DFT results

Compound & Space group & System & Functional & Remark & Result \\
\hline
Nb0.222Ta0.778S3 & P21/m & random alloy & r2SCAN+rVV10 & - & alloy mixing energy E_mix -0.3 meV atom⁻¹; regular solution parameter Ω -0.007 eV per shared site; mass per unit volume 5.70 g/cm3; departure of the cell volume from Vegard's law (positive if larger) 0.0 % \\
V3Si0.75Ga0.25 & Pm-3n, #223 & disordered solid solution & DFT-r2SCAN & - & alloy mixing energy E_mix 5.3 meV atom⁻¹; regular solution parameter Ω 0.113 eV per shared site; net magnetic spin moment μ_spin 0.00 μB/atom; mass per unit volume 6.10 g/cm3; departure of the cell volume from Vegard's law (positive if larger) -0.5 % \\
Ge0.633Cr0.367Te & R3m, #160 & disordered solid solution & r2SCAN+rVV10 & - & alloy mixing energy E_mix 34.1 meV atom⁻¹; regular solution parameter Ω 0.294 eV per shared site; net magnetic spin moment μ_spin 0.73 μB/atom; mass per unit volume 6.41 g/cm3; departure of the cell volume from Vegard's law (positive if larger) -2.8 % \\
Nb3Te2S2 & P6_3/m, #176 & disordered solid solution & r2SCAN+rVV10 & - & alloy mixing energy E_mix 59.7 meV atom⁻¹; regular solution parameter Ω 0.418 eV per shared site; mass per unit volume 6.28 g/cm3; departure of the cell volume from Vegard's law (positive if larger) 0.6 % \\
SrMo0.75Ge0.25O3 & P4/mmm, #123 & disordered solid solution & r2SCAN+U & - & alloy mixing energy E_mix -14.5 meV atom⁻¹; regular solution parameter Ω -0.386 eV per shared site; net magnetic spin moment μ_spin 0.00 μB/atom; mass per unit volume 6.03 g/cm3; departure of the cell volume from Vegard's law (positive if larger) 0.2 % \\
Sc0.75Y0.25AlO3 & Pnma, #62 & disordered solid solution & DFT-r2SCAN & - & alloy mixing energy E_mix 13.4 meV atom⁻¹; regular solution parameter Ω 0.356 eV per shared site; mass per unit volume 4.56 g/cm3; departure of the cell volume from Vegard's law (positive if larger) 0.3 % \\
Hf1.5Zr0.5CuSb3 & P-4m2, #115 & disordered solid solution & DFT-r2SCAN & - & alloy mixing energy E_mix -0.1 meV atom⁻¹; regular solution parameter Ω -0.002 eV per shared site; mass per unit volume 9.41 g/cm3; departure of the cell volume from Vegard's law (positive if larger) 0.0 % \\
LaTe0.733Bi0.267 & Fm-3m, #225 & disordered solid solution & r2SCAN+rVV10 & - & alloy mixing energy E_mix -12.1 meV atom⁻¹; regular solution parameter Ω -0.124 eV per shared site; mass per unit volume 6.95 g/cm3; departure of the cell volume from Vegard's law (positive if larger) 0.0 % \\
Mg1.476Pd0.524Si & Fm-3m, #225 & disordered solid solution & DFT-r2SCAN & The cell didn't keep the structure that is given, since its atoms moved up to 1.1 Å from their sites, so its values are those of a distorted form & alloy mixing energy E_mix 88.5 meV atom⁻¹; regular solution parameter Ω 0.687 eV per shared site; net magnetic spin moment μ_spin 0.00 μB/atom; mass per unit volume 3.40 g/cm3; departure of the cell volume from Vegard's law (positive if larger) -0.3 % \\
Zn0.875Mg0.125Al2O4 & Fd-3m, #227 & disordered solid solution & DFT-r2SCAN & - & alloy mixing energy E_mix -0.4 meV atom⁻¹; regular solution parameter Ω -0.023 eV per shared site; mass per unit volume 4.49 g/cm3; departure of the cell volume from Vegard's law (positive if larger) 0.0 % \\
Ti5Se3Te & I4/m, #87 & disordered solid solution & DFT-r2SCAN & - & alloy mixing energy E_mix 16.3 meV atom⁻¹; regular solution parameter Ω 0.196 eV per shared site; net magnetic spin moment μ_spin 0.00 μB/atom; mass per unit volume 5.71 g/cm3; departure of the cell volume from Vegard's law (positive if larger) -0.3 % \\
Au0.254Rh0.746 & Fm-3m, #225 & disordered solid solution & DFT-r2SCAN & - & alloy mixing energy E_mix 134.9 meV atom⁻¹; regular solution parameter Ω 0.712 eV per shared site; mass per unit volume 14.36 g/cm3; departure of the cell volume from Vegard's law (positive if larger) 0.2 % \\
V1.875Ru0.125O5 & Pmmn, #59 & disordered solid solution & r2SCAN+rVV10 & - & alloy mixing energy E_mix 11.8 meV atom⁻¹; regular solution parameter Ω 0.702 eV per shared site; mass per unit volume 3.62 g/cm3; departure of the cell volume from Vegard's law (positive if larger) -0.1 % \\